Computed values

- monoclinic LiGeVO$_{5}$ (P2$_{1}$/m): DFT-r2SCAN number of 4s electrons per germanium atom in filled states 0.5, band center ε_4s − E$_{VBM}$ of occupied Ge states -7.23 eV, number of 4p electrons per germanium atom in filled states 0.9, band center ε_4p − E$_{VBM}$ of occupied Ge states -4.24 eV, number of 3d electrons per vanadium atom in filled states 2.9, band center ε_3d − E$_{VBM}$ of occupied V states -3.73 eV
- tetragonal ordered Ta$_{1.5}$Nb$_{0.5}$W (P4/mmm): optB86b-vdW electronic DOS in a window of about ±0.2 eV centered on the Fermi energy 0.970 states/eV per atom
- cubic ZrO$_{2}$, electrons in the conduction band: r²SCAN + spin-orbit coupling thermoelectric power at 600 K and a carrier density of 1e+18 cm⁻³ -654 μV/K, thermoelectric power at 600 K and a carrier density of 1e+19 cm⁻³ -457 μV/K, thermoelectric power at 600 K and a carrier density of 1e+20 cm⁻³ -263 μV/K, thermoelectric power at 600 K and a carrier density of 1e+21 cm⁻³ -111 μV/K
- monoclinic Ba$_{2}$SiSe$_{4}$ (P2$_{1}$/m): DFT-HSE06 ion-clamped dielectric constant 5.07, index of refraction 2.25, birefringence 0.045, normal-incidence reflectance below the band gap 0.148, electronic polarizability 28.9 Å³ per formula unit
- rhombohedral CuSiAsTe (R3m): PET-OMat-S (machine-learned potential) cell volume per atom 24 A^3/atom
- orthorhombic CaNi$_{5}$Si$_{3}$ (Cmcm): DFT-r2SCAN N(E$_{F}$) 0.43 per eV per atom
- In24WAs7Te24 (Cm): r²SCAN+rVV10 compression modulus 33 GPa
- tetragonal Zr$_{4}$NbN$_{4}$ (I4/m): DFT-PBEsol ΔE$_{f}$ -1.7 eV per atom
- monoclinic ordered In$_{1.5}$Ga$_{4.5}$Al$_{6}$GeAs$_{11}$ (Cm), pair in the far arrangement: DFT-HSE06 (remark: doubtful: it includes the strain energy of another functional's geometry) binding energy E$_{b}$ of the defect pair (negative for attraction) -0.549 eV
- rhombohedral KLaTe$_{2}$ (R$\bar{3}$m), substitutional N impurity at the Te site: r²SCAN+rVV10 with HSE06 band edges unpaired electron number in the q = +2 state 1, unpaired electron number in the q = +1 state 0.00, unpaired electron number in the q = 0 state 1, unpaired electron number in the q = -1 state 0.00
- ThCr2Si2-type BaCo2As2 (I4/mmm): DFT-r2SCAN ΔE$_{f}$ -0.6 eV per atom
- rhombohedral AsRhF$_{6}$ (R$\bar{3}$): HSE06+BSE energy of the lowest optically active exciton 3.067 eV
- Rb2TiTeS2 (Cmcm): r²SCAN+rVV10 density 3.74 g/cm^3, E$_{hull}$ (compound itself excluded from the hull) -34 meV per atom, cohesive energy (E$_{coh}$) 4.03 eV per atom
- monoclinic ordered BiTa$_{0.5}$Nb$_{0.5}$O$_{4}$ (C2): DFT-r2SCAN static dielectric constant κ 59
- face-centered cubic Pd(110) surface, outermost layer a half-occupied layer of Pd, subsurface Pd: DFT-r2SCAN work function 4.9 eV [measured: work function = 5.07 eV (single crystal, (110) face, recommended from several methods)]
- monoclinic Y$_{2}$FeCrO$_{6}$ (P2$_{1}$/c): r²SCAN+U elastic stiffness C11 313 GPa, elastic stiffness C12 155 GPa, elastic stiffness C13 126 GPa, elastic stiffness C22 337 GPa, elastic stiffness C23 142 GPa, elastic stiffness C33 310 GPa